Simulation summary

Q: What does r2SCAN give for a random alloy of Cu0.492Rh0.508 (Fm-3m)?
A: The cell volume per atom is 13 Å3/atom.

Task: estimate the r²SCAN+rVV10 result for TlLi2PSe4 (I-42m, No. 121).
Answer: electron effective mass 1.10 m0

Task: estimate the r2SCAN result for Pd6ThY (P4/mmm, No. 123).
Answer: Fermi-level density of states 0.15 per eV per atom

Q: What does r2SCAN give for In3ZnCa4 (P4/mmm, No. 123)?
A: The compression modulus is 38 GPa.